Computed values

When Y3Ru2Ge3 (space group Cmcm) is calculated with DFT (r2SCAN), the shear elastic modulus is 61.8 GPa, the Young's modulus is 156 GPa, the lateral contraction ratio ν is 0.26, the mass density is 7.10 g/cm3, the bulk modulus −V(∂P/∂V) is 108 GPa and the universal anisotropy index (5G_V/G_R + K_V/K_R − 6) is 0.19.
When BrF2KSn (space group P21/m) is calculated with hybrid DFT (HSE06), the calculated electronic band gap is 4.53 eV.
When Ag2Au6Cu (space group C2/m) is calculated with DFT (r2SCAN), the average volume per atom is 16.9 A^3/atom.
When SrZrO3 (space group R-3c) is calculated with HSE06+BSE, the ground-state direct-exciton binding energy is 0.620 eV and the RI at 589 nm (incl. excitons) is 2.115.
When CdPSbSn (space group I212121) is calculated with r²SCAN+rVV10, the bulk modulus is 53 GPa.
When InSe4Ta4Te4 (space group F-43m) is calculated with r²SCAN+rVV10, the cohesive energy per atom is 5.02 eV atom⁻¹, the mass density is 8.19 g/cm3 and the formation energy E_f calculated with spin–orbit coupling (SOC) is -0.647 eV atom⁻¹.
We ran DFT (PBEsol) on CdIr7 (space group Fm-3m) (on the lattice of Ir7In) and found that its total EPC strength λ is 0.481 and its mean free path of electrons at room temperature is 5.730 nm.
When Lu2O4Sr (space group Fd-3m) (at 600 K) is calculated with DFT (r2SCAN), the cutoff frequency for 50% of the phonon heat transport is 45 cm⁻¹ and the cutoff frequency for 90% of the phonon heat transport is 124 cm⁻¹.
We ran r²SCAN+rVV10 with HSE06 band edges on H vacancy in C9H6CrO3 (space group P21/m) (site 4f at 0.47 0.14 0.86, in equilibrium with the phases into which the crystal would decompose) (remark: further charges may be stable) and found that its defect formation energy at the valence band maximum (q = 0) is 2.36 eV and its defect formation energy at the valence band maximum (q = -1) is 5.04 eV.
We ran hybrid DFT (HSE06) on Heusler Ni2SnV and found that its min. optical phonon freq. at Γ (imag. as negative) is -70.37 cm⁻¹.
When Al2N4SiZn (space group Pmc21) is calculated with DFT (r2SCAN), the κ_lat along the a axis at room temperature from the phonon Boltzmann equation in r2SCAN is 58.39 W/mK, the κ_L along b at room temperature (r2SCAN, phonon BTE) is 54.79 W/mK, the lattice thermal conductivity κ_L in the c direction at room temperature from the phonon BTE with the r2SCAN functional is 51.62 W/mK, the mean free path above which phonons carry half of the heat at room temperature (Boltzmann transport, r²SCAN) is 384.7 nm, the direction-averaged phonon thermal conductivity of the isotopically pure crystal at room temperature from the Boltzmann transport equation with r2SCAN is 57.57 W/mK and the relative weight of four-phonon processes in the scattering of heat-conducting phonons at room temperature (r2SCAN Boltzmann transport) is 2.2 %.
We ran DFT (PBEsol) on KH2N (space group P21/m) and found that its min. optical phonon freq. at Γ (imag. as negative) is 80.86 cm⁻¹, its average ε_∞ is 2.781 and its directionally averaged long-wavelength refractive index is 1.667.
We ran DFT (PBEsol) on CdSnAsP (space group C2) (C2 order with 67% unlike pairs) and found that its average volume per atom is 26.5 A^3/atom.
When Li2Tl2SeS3 (space group C2) is calculated with DFT (r2SCAN), the E above hull is 4 meV atom⁻¹, the cohesive energy per atom is 3.09 eV atom⁻¹, the mass density is 5.04 g/cm3 and the formation energy E_f calculated with spin–orbit coupling (SOC) is -0.750 eV atom⁻¹.
When the β-Ga2O3/β-Ga1.75Al0.25O3 interface, pseudomorphic on β-Al0.5Ga1.5O3(010) is calculated with a dielectric-dependent hybrid + spin-orbit coupling (remark: this method failed a lab check: barrier for holes), the barrier height for holes going from β-Ga2O3 to β-Ga1.75Al0.25O3 is -0.023 eV.
When Ti3P-type Nb3Si is calculated with DFT (r2SCAN), the calculated electronic band gap is 0.00 eV. Measurements on it find a band gap of 0 eV (Ti3P type, a metal, no gap).
We ran r²SCAN+rVV10 on Cr2GeTe3 (space group P21/m) (remark: the magnetic order is undecided) and found that its net magnetization is 1.08 μB per atom.
When C49 Si2Ti (space group Cmcm) (-1% biaxial strain in the (100) plane) is calculated with DFT (PBEsol), the min. optical phonon freq. at Γ (imag. as negative) is 196.1 cm⁻¹.
We ran DFT (r2SCAN) on a (110)-oriented PtY4Zn surface (space group F-43m) and found that its surface energy per unit area is 1.18 J m-2.
When BaF4Zn (space group Cmc21) is calculated with hybrid DFT (HSE06), the high-frequency relative permittivity is 2.32, the refractive index is 1.52, the birefringence magnitude is 0.030, the below-bandgap Fresnel reflectance is 0.043 and the electronic polarizability is 6.48 Å³ per formula unit. Measurements on it find a refractive index of 1.499 (at 1060 nm, least principal value).
When a neutral tellurium monovacancy (V(Te)) in Ca4SiTe2 (space group Cc) (Te-rich) is calculated with DFT (r2SCAN), the defect formation enthalpy ΔH_f is 4.27 eV.
We ran PET-OMat-S (machine-learned potential) on Hf4AuSnN2 (space group P-6m2) (remark: without LO-TO splitting) and found that its maximum zone-center phonon frequency (no LO-TO splitting) is 499 cm⁻¹.
We ran B3LYP on antiferroelectric orthorhombic HfO3Pb (remark: of the electrons alone, at long wavelengths) and found that its refractive index is 2.26 and its birefringence magnitude is 0.0416.
When BaBrCoO2 (space group Cmcm) is calculated with r²SCAN+U, the occupation n_5p per Ba atom is 5.9, the barium 5p band centre (filled states only, valence band top at zero) is -10.81 eV, the occupation n_3d per Co atom is 7.0, the cobalt 3d band centre (filled states only, valence band top at zero) is -3.29 eV, the occupation n_2p per O atom is 5.1 and the oxygen 2p band centre (filled states only, valence band top at zero) is -2.47 eV.